{"formula": "CsNbS3", "sg": "P63mc", "xc": "r2SCAN+rVV10", "conventional cell volume [Å³]": 276.3, "number of atoms in the cell": 10, "volume per atom [Å³]": 27.63}
{"formula": "Al2 Mo1 Pt3", "sg": "P4/mmm", "xc": "HSE06", "conventional cell volume [Å³]": 86.74, "number of atoms in the cell": 6}
{"formula": "Al4 Cd1 P4 Te1", "sg": "R3m", "xc": "HSE06", "conventional cell volume (hexagonal axes) [Å³]": 680.9, "number of formula units Z": 3}
{"formula": "tellurium(IV) oxide", "sg": "Fdd2", "xc": "PBEsol", "remark": "doubtful: it relaxed to a cell whose proportions differ from the given one's by over 8%", "conventional cell volume [Å³]": 371.0, "number of atoms in the cell": 24, "volume per atom [Å³]": 15.46}
{"formula": "Co4 Fe3", "sg": "Cm", "xc": "r2SCAN", "conventional cell volume (14 atoms) [Å³]": 158.5, "volume per atom [Å³]": 11.32}
{"formula": "KCu3Te2", "sg": "C2/m", "xc": "r2SCAN+rVV10", "conventional cell volume [Å³]": 546.0, "number of formula units Z": 4, "volume per atom [Å³]": 22.75}
{"formula": "BaCuSO6", "sg": "P312", "xc": "GAM", "conventional cell volume (9 atoms) [Å³]": 121.7, "volume per atom [Å³]": 13.52}
{"formula": "K2 Mg1 Sn1 Te4", "sg": "I4̄2m", "xc": "r2SCAN+rVV10", "conventional cell volume (16 atoms) [Å³]": 541.3}
{"formula": "ordered CuGa₂PSe₀.₅S₁.₅", "sg": "C2", "xc": "PBEsol", "conventional cell volume [Å³]": 465.7, "number of atoms in the cell": 24, "volume per atom [Å³]": 19.40}
{"formula": "Li1 Na1 Nb2 O6", "sg": "R3", "xc": "LDA", "conventional cell volume (hexagonal axes) [Å³]": 330.5, "number of formula units Z": 3}
{"formula": "Ag1 Cs2 Cu1 O2", "sg": "C2/m", "xc": "MACE-MPA-0 (machine-learned potential)", "conventional cell volume [Å³]": 347.1, "number of formula units Z": 2}
{"formula": "Sc3Au2Zn", "sg": "P4/mmm", "xc": "PBEsol", "conventional cell volume [Å³]": 111.5, "number of formula units Z": 1}
{"formula": "indium selenide iodide", "sg": "Pnma", "xc": "HSE06+D3", "conventional cell volume (12 atoms) [Å³]": 395.5}
{"formula": "Al1 C4 Nb6 Ru1", "sg": "P6̄m2", "xc": "PBEsol", "conventional cell volume (12 atoms) [Å³]": 155.9}
{"formula": "O6 Ru1 Sn1 Sr2", "sg": "I4/m", "xc": "MACE-MPA-0 (machine-learned potential)", "remark": "not the ground state", "conventional cell volume (20 atoms) [Å³]": 264.8, "volume per atom [Å³]": 13.24}
{"formula": "F6 Hg1 Pb2", "sg": "P6̄2c", "xc": "r2SCAN+rVV10", "conventional cell volume [Å³]": 257.6, "number of atoms in the cell": 18, "volume per atom [Å³]": 14.31}
{"formula": "Ti3O5", "sg": "P1", "xc": "r2SCAN+U", "conventional cell volume (16 atoms) [Å³]": 189.4}
{"formula": "TeO2Se", "sg": "P4/mmm", "xc": "PET-OMat-S (machine-learned potential)", "conventional cell volume (Z = 1) [Å³]": 87.38, "volume per atom [Å³]": 21.85}
{"formula": "calcium fluorotitanate", "sg": "C2/m", "xc": "mBEEF", "conventional cell volume [Å³]": 284.4, "number of atoms in the cell": 16, "volume per atom [Å³]": 17.78}
{"formula": "B2 C2 O1 Zr4", "sg": "P3̄m1", "xc": "PBEsol", "conventional cell volume [Å³]": 105.2, "number of formula units Z": 1, "volume per atom [Å³]": 11.69}
{"formula": "Mo3 N4 Nb1 Ti4", "sg": "I4mm", "xc": "SevenNet-l3i5 (machine-learned potential)", "conventional cell volume [Å³]": 285.9, "number of atoms in the cell": 24}
{"formula": "F12 Hg3 Rb2 Sn2", "sg": "C2/m", "xc": "r2SCAN+rVV10", "conventional cell volume [Å³]": 644.1, "number of formula units Z": 2, "volume per atom [Å³]": 16.95}
{"formula": "Cu2 O2 S2 Sr2 Zn1", "sg": "I4/mmm", "xc": "HSEsol", "conventional cell volume (Z = 2) [Å³]": 275.0}
{"formula": "ordered In₀.₅Al₀.₅Sn", "sg": "P4/mmm", "xc": "PBEsol", "conventional cell volume (4 atoms) [Å³]": 96.06}
{"formula": "lithium metagallate", "sg": "P4mm", "xc": "PBE+D3(BJ)", "remark": "doubtful", "conventional cell volume [Å³]": 51.37, "number of atoms in the cell": 4}
{"formula": "B1 lanthanum monoselenide", "xc": "PBEsol", "conventional cell volume [Å³]": 218.3, "number of formula units Z": 4, "volume per atom [Å³]": 27.29}
{"formula": "C₁₄H₂₄Ge₂", "sg": "C2/m", "xc": "LDA", "conventional cell volume [Å³]": 719.7, "number of formula units Z": 2}
{"formula": "Cs2MnHgF6", "sg": "Fm-3m", "xc": "PET-OMat-S (machine-learned potential)", "conventional cell volume [Å³]": 888.2, "number of formula units Z": 4}
{"formula": "Rb2ZrF6", "sg": "P-3m1", "xc": "vdW-DF3-opt2", "conventional cell volume (9 atoms) [Å³]": 152.9, "volume per atom [Å³]": 16.99}
{"formula": "ordered Rb₀.₅Na₀.₅PbCl₃", "sg": "P4/mmm", "xc": "SevenNet-l3i5 (machine-learned potential)", "conventional cell volume [Å³]": 368.1, "number of atoms in the cell": 10}
{"formula": "C₁₁H₁₄BCoF₄", "sg": "Cc", "xc": "r2SCAN+rVV10", "conventional cell volume [Å³]": 1123, "number of formula units Z": 4}
{"formula": "Ba1 Ga2 Se6 Sn1", "sg": "P1", "xc": "PBEsol", "conventional cell volume (Z = 2) [Å³]": 544.8, "volume per atom [Å³]": 27.24}